Computed values

According to r2SCAN, Zr2Ti3Si4 in P21/c, #14 has an avg. Im ε_inter for λ from 800 to 2500 nm of 29.

At the HSE06 level, BaPbSn2O6 in R32, #155 shows a crystallographic density D_x of 8.186 g/cm3, a mean nearest-neighbor separation of 2.182 Å, a cell length a of 5.801 Å, a cell parameter along the c axis of 14.15 Å and an avg. NN distance at the Pb site (3 neighbors) of 2.625 Å.

According to r²SCAN+rVV10 with HSE06 band edges, Fm-3m NaCl(110) on Pnma Sb2Se3(101), fit 3 has an E_v(film) - E_v(substrate) of -1.89 eV and an E_c(film) - E_c(substrate) of 3.46 eV.

At the WC level, Sc3Se2Te2 in C2/m, #12 shows a calculated band gap of 0.00 eV.

According to r2SCAN, TlAs3O8 in P-3, #147 has a valence-band separation E_v1 − E_v2 of 0.94 eV.

According to r2SCAN, HfNiCuAl in F-43m, #216 has an optical reflectivity R at 450 nm of 35 %, an optical reflectivity R at 550 nm of 42 %, an optical reflectivity R at 633 nm of 46 % and an optical reflectivity R at 650 nm of 49 %.

At the r2SCAN level, Zr2IrGe2 in P4/mbm shows a ρ × λ (worst axis) of 38.6 ×10⁻¹⁶ Ω m².

At the r2SCAN level, Hf3NbAl2 in P-3m1, #164 shows an avg. Bader charge (Hf) of 0.76 e, an avg. Bader charge (Nb) of -0.32 e and an avg. Bader charge (Al) of -0.98 e.

According to r²SCAN with spin–orbit coupling, conduction-band electrons in Cu2CdO4 in I41/amd, #141 (remark: The undoped crystal's own electrons and holes change the coefficient by 10 μV/K or more up to 10¹⁸ per cm³ at 600 K and up to 10¹⁹ at 900 K, and the second set's often at heavier doping and lower temperature too. Those values hang on the gap, and on giving electrons and holes the same relaxation time. r2SCAN usually makes a gap too narrow. HSE06 gives these bands a gap of 2.40 eV) has a maximum S²σ/τ at 300 K of 21 ×10¹⁰ W/(m K² s), a maximum S²σ/τ at 600 K of 55 ×10¹⁰ W/(m K² s) and a maximum S²σ/τ at 900 K of 82 ×10¹⁰ W/(m K² s).

According to r²SCAN with spin–orbit coupling, CdF4 in C2/m, #12 has a SOC-induced valence-band spin splitting of 0.00 meV, a valence-band spin-splitting constant of 0.00 eV Å, a conduction-band spin splitting of 0.00 meV and a SOC-induced spin-splitting parameter α (conduction band) of 0.00 eV Å.

According to r2SCAN, NiRuIn2 in P4/mmm, #123 has a bulk modulus of 160 GPa.

According to HSE06, Sm_Cd in ordered CdTe0.5Se0.5 in I-42d, #122 (remark: 4f levels left out) has an E(0/+) - E_VBM of 1.45 eV and an E_CBM - E(0/+) of 0.01 eV.

At the r2SCAN level, the (100) face of B1 ScN shows a surface IP of 3.69 eV.

According to PET-OMat-S (machine-learned potential), HfTiV2N4 in Pmm2 (-1.6% uniaxial strain along [001]) has an average volume per atom of 9.8 Å3/atom.

According to HISS, LaFeO3 perovskite in Pnma, #62 (on the r2SCAN+U structure) has a calculated minimum direct energy gap of 4.61 eV.

According to r2SCAN, TlBa2NbO6 in I4/m has a vibrational contribution to the free energy at 50 K of 49 meV per atom, a vibrational contribution to the free energy at 100 K of 46 meV per atom, a vibrational contribution to the free energy at 200 K of 30 meV per atom, a vibrational contribution to the free energy at 298 K of 6 meV per atom, a vibrational contribution to the free energy at 600 K of -107 meV per atom and a vibrational contribution to the free energy at 1000 K of -314 meV per atom.

At the r2SCAN level, Mg2Co3Cu in R-3m, #166 shows a lightness in the CIE L*a*b* color space of 81, a CIELAB red-green coordinate a* of 3, a b* value of 2 and a chroma in the CIE L*a*b* colour space of 4.

At the HSE06 level, BaSc2O2 in I4/mmm, #139 shows a heat of formation of -2.37 eV/atom.

At the PBEsol level, ScPo in P63/mmc, #194 (remark: doubtful: it relaxed to a cell whose proportions differ from the given one's by over 8%; without LO-TO splitting) shows a maximum zone-center phonon frequency (no LO-TO splitting) of 203 cm⁻¹.

At the r²SCAN+rVV10 level, K2SrMgCl6 in P21/c shows a m_e* of 0.41 m₀.

At the r²SCAN+rVV10 level, Fdd2 Ba3P4(100) covered by Pm-3m TbHg(110) (remark: this method failed a lab check: work of separation) shows a work of separation W_sep of 1.45 J m-2.

At the r2SCAN level, Ba2PdH4 in Pnma, #62 (remark: without LO-TO splitting) shows a maximum zone-center phonon frequency (no LO-TO splitting) of 1343 cm⁻¹.

At the r2SCAN level, Ag3Cr2TiSe6 in C2/m shows a logarithmic derivative of the magnetic moment with respect to volume of 0.57 and an incompressibility K of 48.2 GPa.

At the r²SCAN+rVV10 level, CrNb2S6 in C2/m, #12 shows a rigidity modulus of 22.7 GPa, a Young's modulus of 57.3 GPa, a negative ratio of transverse to axial strain of 0.26, a crystallographic density D_x of 4.01 g/cm3, an incompressibility K of 33.1 GPa and an elastic anisotropy index Aᵁ of 8.2.

At the HSE06 level, ordered In0.25Al0.75Sb0.25As0.75 in P3m1, #156 (+1.5% biaxial strain in the (10-10) plane) shows a calculated direct band gap of 0.969 eV, an E_strain of 4.787 meV per atom and a mean in-plane stress σ_∥ (positive = tensile) of 1.951 GPa.

According to r2SCAN, Ru4CuGa5 in P4/mmm, #123 has an incompressibility K of 197 GPa.

According to HSE06, Mg3Si4O10(OH)2 in P-1, #2 has a high-frequency dielectric constant ε_∞ of 2.46, a RI of 1.57, a Δn of 0.043, an electronic zero-frequency reflectivity R(0) of 0.049 and an α_el of 17.3 Å³ per formula unit. Measurements on it find a refractive index of 1.59 (talc, at 589 nm, single value) and a size of the birefringence of 0.05 (talc, at 589 nm, mean birefringence).

At the r²SCAN with hybrid band edges level, GaLaO3 deposited on GaN (remark: a learned potential made the glass) shows a hole tunneling barrier of 0.878 eV.

At the r2SCAN level, Va_In× in Sc2Ni2In in P4/mbm, #127 (In-rich) (remark: ends as Ni on In's site beside a vacancy of Ni) shows a defect formation energy (no ionic relaxation) of 2.70 eV and a total moment difference (final − initial) of 0.0 μB.

According to r2SCAN, Ca3AlAs3 in Pnma has a crystallographic density D_x of 3.60 g/cm3, an E_hull (compound itself excluded from the hull) of -32 meV per atom and a crystal binding energy relative to isolated atoms of 3.91 eV/atom.

According to r2SCAN, NiAu5In4 in C2/m, #12 has a wavelength of the reflectance dip of 500 nm and a reflectivity at the dip of 61 %.

According to r²SCAN+D4, C10H6F6N2O2 in P-1, #2 (at 6 GPa) (remark: doubtful: the cell isn't fully relaxed) has a hole effective mass (harmonic mean over directions) of 2.332 m₀.